Calculations on SrZnS2 (space group Pmn21) with r2SCAN meta-GGA yield a magnetic moment of 0.00 μB/formula unit.
With PBEsol+SOC, we obtain for In2 La1 Nd1 O2 (space group Imma, #74) (remark: another spin order may be lower) a magnetic moment of 3.21 μB/formula unit.
With rev-vdW-DF2, we obtain for As2 Ba1 Sn2 (space group R-3m, #166) a magnetic moment of 0.00 μB/formula unit.
With r2SCAN meta-GGA, we obtain for Cu1 Ga4 Mn1 Sc2 (space group Amm2, #38) a magnetic moment of 0.00 μB/formula unit.
Calculations on LaNbO4 (lanthanum niobate) (space group I41/a, #88) with r2SCAN meta-GGA yield a magnetic moment of 0.00 μB/formula unit.
With r2SCAN meta-GGA, we obtain for Bi1 La2 (space group I4/mmm, #139) a magnetic moment of 1.01 μB/formula unit.
With r²SCAN+rVV10, we obtain for Bi2 Mg1 Sr1 (space group I4/mmm, #139) a magnetic moment of 0.00 μB/formula unit.
With DFT (PBEsol), we obtain for Cr1 N2 W1 (space group P3m1, #156) (remark: another spin order may be lower) a magnetic moment of 1.67 μB/formula unit.
With vdW-DF2, we obtain for orthorhombic LuFeO3 (remark: in its own antiferromagnetic order) a magnetic moment of 0.00 μB/formula unit.
With DFT (PBEsol), we obtain for HfVNi2Ge4 (space group P4mm) (remark: another spin order may be lower) a magnetic moment of 0.82 μB/formula unit.
Calculations on Br6 Sn1 V2 (space group P-31c, #163) with r²SCAN+rVV10 yield a magnetic moment of 0.00 μB/formula unit.
Calculations on Bi1 Rh1 Te1 (space group P213, #198) with r²SCAN+rVV10 yield a magnetic moment of 0.00 μB/formula unit.
With r2SCAN meta-GGA, we obtain for O6 Ru2 Sr1 (space group P-31m, #162) a magnetic moment of 0.00 μB/formula unit.
With r²SCAN+rVV10, we obtain for BaTe (space group R-3m) a magnetic moment of 0.00 μB/formula unit.
Calculations on Re3 Ru1 V12 (space group Pm-3m, #221) with r2SCAN meta-GGA yield a magnetic moment of 0.00 μB/formula unit.
Calculations on Co8 Cu2 Ta1 Ti1 (space group R3m, #160) with DFT (PBE) (remark: another spin order may be lower) yield a magnetic moment of 6.09 μB/formula unit.
Calculations on F1 Rb1 Se2 V2 (space group P4/mmm, #123) with r2SCAN meta-GGA yield a magnetic moment of 0.00 μB/formula unit.
With r²SCAN+rVV10, we obtain for Fe1 S4 Y2 (space group Cm, #8) a magnetic moment of 0.00 μB/formula unit.
With r2SCAN meta-GGA, we obtain for Ba3 Ir1 O6 (space group P4/mnc, #128) a magnetic moment of 0.00 μB/formula unit.
With r2SCAN meta-GGA, we obtain for KPdSn4 (space group I4/mcm) a magnetic moment of 0.00 μB/formula unit.
Calculations on ZrAuTl (space group F-43m) with r2SCAN meta-GGA yield a magnetic moment of 0.00 μB/formula unit.
With HSE06 hybrid DFT, we obtain for Co4PdPt2Mn2 (space group C2/m) (remark: another spin order may be lower) a magnetic moment of 16.81 μB/formula unit.
Calculations on Pt1 S1 Te3 V1 (space group P3m1, #156) with rVV10 (remark: another spin order may be lower) yield a magnetic moment of 1.54 μB/formula unit.
Calculations on Fe1 In3 Sc4 (space group P4/mmm, #123) with r2SCAN meta-GGA yield a magnetic moment of 0.00 μB/formula unit.